DFT results

Compound  Space group  System  observed  Theory  Remark  Result
rhombohedral perovskite potassium metaniobate  -  +0.5% uniaxial strain along [1-100]  -  HSE06+BSE  doubtful: the cells may differ in a second way, such as a distortion that only some of them made, so their differences needn't come from the stated change  binding energy E_bind of the lowest momentum-direct exciton 0.594 eV; first bright exciton energy E_X 4.021 eV
In2F3  No. 12  +1.5% biaxial strain in the (001) plane, other dimensions held  -  HSE06+BSE  -  binding energy E_bind of the lowest momentum-direct exciton 0.574 eV; first bright exciton energy E_X 2.417 eV
CaTiCl6  R-3m  -  -  HSE06+BSE  -  binding energy E_bind of the lowest momentum-direct exciton 2.805 eV; first bright exciton energy E_X 1.484 eV
β-beryllium monoxide  -  +4.5% uniaxial strain along [100]  unstrained BeO (hexagonal, P63mc): refractive index = 1.719 (293 K); unstrained BeO (wurtzite, P63mc): exciton binding energy = 175 meV  HSE06+BSE  -  binding energy E_bind of the lowest momentum-direct exciton 0.673 eV; first bright exciton energy E_X 8.262 eV; n at 589 nm including e–h interaction 1.758
bromine(I) chloride  No. 63  +1% biaxial strain in the (100) plane, other dimensions held  -  HSE06+BSE  -  binding energy E_bind of the lowest momentum-direct exciton 1.656 eV; first bright exciton energy E_X 2.603 eV
LiNaTeO4  No. 82  -  -  G0W0+BSE  -  binding energy E_bind of the lowest momentum-direct exciton 2.684 eV; first bright exciton energy E_X 5.386 eV; n at 589 nm including e–h interaction 1.583
Al5ScN6  No. 157  -  -  HSE06+BSE  -  binding energy E_bind of the lowest momentum-direct exciton 0.409 eV; first bright exciton energy E_X 4.843 eV; n at 589 nm including e–h interaction 2.272
Rb2TaNbO6  Imm2  on the lattice of K2TaNbO6  -  HSE06+BSE  -  binding energy E_bind of the lowest momentum-direct exciton 0.377 eV; n at 589 nm including e–h interaction 2.398